DFT (r2SCAN) run on BeCN₂ in Cmm2 finished: magnetic moment = 0.00 μB per formula unit
r²SCAN+rVV10 run on KTl₃Cl₄ in Im-3m finished: net moment = 0.00 μB/formula unit